DFT results

SrCaLa₂Ni [P4/mmm] was studied in DFT (r2SCAN), where its wavelength (dip in reflectance) equals 440 nm and its reflectance (dip in reflectance) equals 50 %.